Cs5H3Br2 (C2/m) / r2SCAN+rVV10 / mean Bader basin volume (Cs): 41.5 Å³ / mean Bader basin volume (H): 21.0 Å³ / mean Bader basin volume (Br): 47.1 Å³
Pr3Ag4Sn4 (Immm) / DFT-r2SCAN / mean Bader basin volume (Pr): 22.8 Å³ / mean Bader basin volume (Ag): 22.0 Å³ / mean Bader basin volume (Sn): 28.7 Å³
PtTl2 (I4/mcm) / DFT-r2SCAN / mean Bader basin volume (Pt): 21.1 Å³ / mean Bader basin volume (Tl): 23.3 Å³
V3MnRu4 (Pmmm) / DFT-r2SCAN / mean Bader basin volume (V): 9.2 Å³ / mean Bader basin volume (Mn): 10.4 Å³ / mean Bader basin volume (Ru): 17.4 Å³